Calculated properties

Al$_4$Ta [I4/m, #87] by LDA (VWN) -> average DOS within approximately ±0.2 eV of the Fermi level 0.566 states/eV per atom